Calculated properties

Calculations on skutterudite-type NiP<sub>3</sub> with r2SCAN meta-GGA yield a volume of the unit cell of 473.9 Å³ and a number of atoms in the cell of 32.